Computed values

MoWAl2 (C2/m) was studied in PET-MAD-S 1.6 (machine-learned potential), where its unit cell volume equals 121.2 Å³ and its number of formula units Z equals 2. Within WC, Ca2LaCP (P4mm) is found to have a unit-cell volume of 123.1 Å³ and a number of formula units Z of 1. ordered ZrSi1.5Ge2.5 (I-4m2) was studied in MACE-MPA-0 (machine-learned potential) (remark: doubtful: it relaxed to a cell whose proportions differ from the given one's by over 8%), where its unit cell volume (20 atoms) equals 478.0 Å³. Within DFT (PBE), Cu3Au-type Ag3Au is found to have a cell volume V of 71.52 Å³ and a number of formula units Z of 1. ScAs3Se6 (R3m) was studied in vdW-DF-cx, where its cell volume (hexagonal axes, 30 atoms) equals 682.0 Å³ and its volume per atom equals 22.73 Å³. Within PET-OMAD-S (machine-learned potential), WMoS6 (P4mm) is found to have a unit cell volume of 227.4 Å³, a number of formula units Z of 1 and a volume per atom of 28.42 Å³. Within DFT (PBEsol), AlGa3Sb2As2 (P3m1) is found to have a unit cell volume of 206.4 Å³, a number of formula units Z of 1 and a volume per atom of 25.80 Å³. Cu4La2GeSb3 (P-4m2) was studied in SevenNet-0 (machine-learned potential), where its volume of the unit cell (Z = 1) equals 210.8 Å³ and its volume per atom equals 21.08 Å³. Within DFT (PBEsol), Sn2Cu3NiCo2 (Pm) is found to have a unit cell volume (8 atoms) of 104.0 Å³. Ga8Ba8O19 (C2/m) was studied in DFT (r2SCAN), where its unit cell volume equals 1041 Å³ and its number of formula units Z equals 2. TlCdLa (P63mc) was studied in DFT (r2SCAN), where its unit cell volume equals 170.6 Å³ and its number of atoms in the cell equals 6. Within DFT (r2SCAN), WNb (Cmmm) is found to have a volume of the unit cell of 67.05 Å³ and a number of atoms in the cell of 4. Within DFT (r2SCAN), NiCsS2 (R-3m) is found to have a conventional cell volume (hexagonal axes) of 263.0 Å³, a number of formula units Z of 3 and a volume per atom of 21.91 Å³. Within DFT (PBE), hexagonal Gd2O3 is found to have a unit cell volume of 72.30 Å³, a number of formula units Z of 1 and a volume per atom of 14.46 Å³. Within PET-OMAD-S (machine-learned potential), Ga2N (P63mc) is found to have a cell volume (Z = 2) of 74.89 Å³. Sn3GaI5BrCl3 (P-3) was studied in HSE06+D3, where its volume of the unit cell equals 945.6 Å³ and its number of formula units Z equals 2.